Calculated properties

r2SCAN predicts that calcite CaCO₃ (at 10 GPa) has a calculated E_g (direct) of 5.894 eV.
PBE gives RbAuTe (P63/mmc) a theoretical density of 6.44 g/cm3, a cohesive energy of 2.76 eV/atom and a DOS at the Fermi level of 0.03 per eV per atom.
PBEsol gives epsilon-ZrH₂ (I4/mmm) (at 8 GPa) a ρ_ab (phonon-limited, 300 K) of 10.42 micro-ohm cm, a ρ_c (phonon-limited, 300 K) of 10.01 micro-ohm cm, a λ_e-ph of 0.170 and an electronic mean free path at T = 300 K of 20.01 nm.
LDA predicts that In₃BP₄ (P4̄3m) (remark: doubtful: it includes the strain energy of another functional's geometry) has a mixing energy relative to InP and BP in the F4̄3m structure of 192.0 meV atom⁻¹.
LDA predicts that a sheet of SnCuO₂ (P4mm) (number of layers: 2) (remark: doubtful: it includes the strain energy of another functional's geometry) has a cleaving energy of 0.18 J m-2.
r²SCAN+rVV10 predicts that Li₂MgBi₂ (P3̄m1) has a formation energy from the elements of -0.29 eV/atom.
r²SCAN+rVV10 gives K₃NbO₂Br₄ (Amm2) a V/N of 25.7 Å³ per atom.
r2SCAN predicts that K₆CdO₄ (P6₃mc) has a formation energy from the elements of -1.26 eV/atom.
PBE gives Heusler YCu₂In (Fm3̄m) a calculated energy gap of 0.00 eV.
r²SCAN+rVV10 with independent particles and HSE06's gap predicts that Cs2PdCl4 (P4/mmm) has an independent-particle electronic dielectric constant of 2.83, a ν_d of 28.2, a variation of the optical absorption onset with polarisation of 1.75 eV, a theoretical maximum solar cell efficiency for a film 500 nm thick of 0.1 % and an absorption coefficient at 589 nm of 0.00 per μm.
mBJ gives Mg₄Si₃GeN₈ (P1) a m_e* of 0.37 m_0.
PBE predicts that GaCr3MoSe8 (Cm) has a maximum local moment m_max of 2.07 μB, a magnetisation μ_0M of 0.13 T and an E(lowest non-FM order) − E(FM) of -34 meV per magnetic atom.
LDA gives Bi₂ScSbS₃Te₃ (Cm) (remark: doubtful: it includes the strain energy of another functional's geometry) a formation energy from the elements of -0.59 eV/atom.
vdW-DF predicts that Cu₃In (P3̄m1) (same cell size and shape as Ag₃In) (remark: doubtful) has a Fermi-surface average of v_F of 8.931 10⁵ m/s.
r²SCAN+U predicts that KNiO₂ (Ima2) has a maximum local moment m_max of 1.80 μB, a magnetisation μ_0M of 0.00 T and an E(lowest non-FM order) − E(FM) of -241 meV per magnetic atom.
PBE gives SrAl4 (I4/mmm) (on the lattice of SrGa4) a DOS within ~0.2 eV of E_F of 0.258 states/eV per atom.